DFT (r2SCAN) gives Y2Bi2O7 (yttrium bismuth oxide) (C2221) a volume per atom of 14.3 Å3/atom. vdW-DF2 predicts that V3C2Si (P63/mmc) has a volume per atom of 11.2 Å3/atom. DFT (r2SCAN) predicts that YS2 (yttrium sulfide) (P21/c) has a volume per atom of 20.2 Å3/atom. vdW-DF3-opt1 predicts that intermetallic Sc5Ir4In (P4/mmm) has a volume per atom of 17.6 Å3/atom. DFT (r2SCAN) predicts that Ti3NS3 (P21/m) has a volume per atom of 15.1 Å3/atom. DFT-PBEsol predicts that Ga2Al6N6AsP (Cm) (under uniaxial strain of +2% in the [100] direction) has a volume per atom of 13.1 Å3/atom. PET-OMat-S (machine-learned potential) gives melilite-type Ba2CdGe2O7 a volume per atom of 18.0 Å3/atom. DFT (r2SCAN) predicts that antiperovskite FeCo3N has a volume per atom of 10.3 Å3/atom. DFT (r2SCAN) gives AgVS2 (silver vanadium sulfide) (C2/m) a volume per atom of 18.4 Å3/atom. DFT (r2SCAN) predicts that TmMg2 (P63/mmc) has a volume per atom of 25.1 Å3/atom. r2SCAN+rVV10 predicts that RaMn2As2 (radium manganese arsenide) (I4/mmm) has a volume per atom of 23.9 Å3/atom. DFT (r2SCAN) predicts that intermetallic TiV2Mo (P4/mmm) has a volume per atom of 14.9 Å3/atom. DFT (r2SCAN) gives intermetallic Pd5Zn3 (Cmmm) (under biaxial strain of -1.5% in the (010) plane) a volume per atom of 14.2 Å3/atom. hybrid DFT (HSE06) gives Na2Se2O7 (Fdd2) a volume per atom of 14.9 Å3/atom. DFT-PBEsol predicts that B20 PtAl has a volume per atom of 14.4 Å3/atom. DFT (r2SCAN) gives Ra2BaIrO6 (radium barium iridium oxide) (I4/m) a volume per atom of 17.0 Å3/atom. r2SCAN+rVV10 predicts that a random alloy of PbTe0.886Se0.114 (Fm-3m) has a volume per atom of 33.6 Å3/atom. MACE-MPA-0 (machine-learned potential) predicts that Ni3Co4 (I4/mmm) has a volume per atom of 11.1 Å3/atom. PET-OMAD-S (machine-learned potential) gives SnCoGe (tin cobalt germanide) (F-43m) a volume per atom of 16.8 Å3/atom. DFT (r2SCAN) predicts that Ca2Au4InGe3 (calcium gold indium germanide) (P-4m2) has a volume per atom of 21.2 Å3/atom. r2SCAN+rVV10 gives AlNbMoO7 (P21/c) a volume per atom of 10.8 Å3/atom. DFT (r2SCAN) gives MgSc2TaS6 (magnesium scandium tantalum sulfide) (Imma) a volume per atom of 21.5 Å3/atom. hybrid DFT (HSE06) predicts that intermetallic Fe9Co2Mn (P4/mmm) has a volume per atom of 12.5 Å3/atom. DFT (r2SCAN) predicts that Li3Cu2F7 (lithium copper fluoride) (Cmc21) has a volume per atom of 10.1 Å3/atom.